## ordered AgIn0.5Al0.5Se2 (space group No. 82)
DFT (PBEsol) results
minimum optical phonon frequency ω_min at the Γ point (imaginary modes negative): 25.30 cm^-1

## As5 Bi1 Y6 (space group No. 12)
r2SCAN+rVV10 results
rigidity modulus: 53.0 GPa
tensile modulus: 130 GPa
Poisson's coefficient ν: 0.22
ρ: 6.06 g/cc
hydrostatic bulk modulus: 78.5 GPa
AU: 0.62

## Sb2SSeTe (space group P21/m)
evGW0@r2SCAN results
calculated direct gap Eg,dir: 0.539 eV

## Cu1 F3 Na1 (space group No. 14)
r2SCAN+U results
ΔE_hull: 0.0 meV per atom
ρ: 4.11 g/cc

## BiS2(10-1) grown on tetragonal BaTiO3(100)
r2SCAN+rVV10 results
work of separation per unit area: 0.878 J m⁻²
d_min (film–substrate): 2.28 Å
interfacial dipole: 0.804 eV

## Au5 Ga1 Sr1 (space group No. 119)
r2SCAN meta-GGA results
wavelength of the dip in R(λ): 660 nm
reflectivity at the dip: 64 %

## Al4 In1 La2 Pt3 (space group No. 115)
r2SCAN meta-GGA results
hyperbolic bandwidth: 0.00 eV
mean imaginary part of the interband dielectric function from 800 to 2500 nm: 32

## Bi1 Ga2 Se4 (space group No. 126), evaluated at temperature T = 300 K
r2SCAN+rVV10 results
phonon frequency at which cumulative κ_lat reaches 50% of the total: 27 cm^-1
phonon frequency at which cumulative κ_lat reaches 90% of the total: 114 cm^-1

## C16H22Ce2O14P4 (space group P-1)
r2SCAN+rVV10 results
μ0M: 0.040 T

## alpha-B2O3, hole carriers
r2SCAN+SOC results
remark: The holes are so heavy that they may hop rather than move in bands, which the calculation assumes
maximum power factor divided by relaxation time at 300 K: 15 ×10¹⁰ W/(m K² s)
maximum power factor divided by relaxation time at 600 K: 18 ×10¹⁰ W/(m K² s)
maximum power factor divided by relaxation time at 900 K: 20 ×10¹⁰ W/(m K² s)

## Ba2 Hf3 O8 (space group No. 12), V_{Hf} defect, Wyckoff position 4h (0, 0.26, 0.5)
r2SCAN with HSE06 band edges results
remark: further charges may be stable
ZPL energy for electron capture by the -3 charge state: 3.31 eV
Franck-Condon shift dFC for capture of an electron by a center of charge -3: 1.33 eV
mean phonon energy Eph for capture of an electron by the -3 charge state: 45 meV
lower bound on the Huang–Rhys factor S for electron capture in charge state -3: 29.5
classical activation energy for non-radiative electron capture by a centre of charge -3: 0.73 eV
emission peak energy for radiative electron capture in charge state -3: 1.97 eV

## ferroelectric orthorhombic ZrO2, O 1s core level, reference: IrO2, in space group 136
r2SCAN meta-GGA results
binding energy EB (E_VBM = 0): 527.86 eV
core-level shift (CLS): -2.14 eV
core-level binding energy shift due to initial-state effects: -3.60 eV
screening contribution to the core-level shift: 1.46 eV